DFT results

Formula & Symmetry & Theory & Result \\
\hline
LiClO4·H2O & P1, triclinic & G0W0 with the Bethe-Salpeter equation (from r2SCAN) & lowest direct exciton energy (G0W0+BSE) 8.14 eV; calculated excitonic binding energy entering the optical bandgap 2.28 eV \\
ZrTiN2Cl2 & P21/m & G0W0 with the Wannier-Mott model (from r2SCAN) & lowest direct exciton energy (G0W0+BSE) 2.20 eV \\
BKNa2O3 & Pmmn, orthorhombic & G0W0 with the Bethe-Salpeter equation (from r2SCAN) & lowest direct exciton energy (G0W0+BSE) 5.57 eV; calculated excitonic binding energy entering the optical bandgap 1.12 eV \\
π-BLuO3 & - & G0W0 with the Bethe-Salpeter equation (from r2SCAN) & lowest direct exciton energy (G0W0+BSE) 7.48 eV; calculated excitonic binding energy entering the optical bandgap 0.86 eV \\
HLa2LiO3 & Immm, orthorhombic & G0W0 with the Bethe-Salpeter equation (from r2SCAN) & lowest direct exciton energy (G0W0+BSE) 4.29 eV; calculated excitonic binding energy entering the optical bandgap 0.34 eV \\
Al3F12K2Li & R-3m, rhombohedral & G0W0 with the Bethe-Salpeter equation (from r2SCAN) & lowest direct exciton energy (G0W0+BSE) 10.46 eV; calculated excitonic binding energy entering the optical bandgap 1.71 eV \\